Computed values

Task: estimate the r²SCAN+U shifted to the HSE06 gap result for monoclinic Y₂Cr₂O₇ (C2/m).
Answer: refractive index at 589 nm (at 31° from c) 2.01, refractive index at 589 nm (at 27° from b) 2.02 and refractive index at 589 nm (at 4° from a) 2.11

Q: What does r²SCAN shifted to the HSE06 gap + spin-orbit coupling give for monoclinic SrBiF₅ (C2/c)?
A: The refractive index at 589 nm (at 31° from c) is 1.73, the refractive index at 589 nm (along b) is 1.75 and the refractive index at 589 nm (at 34° from a) is 1.76.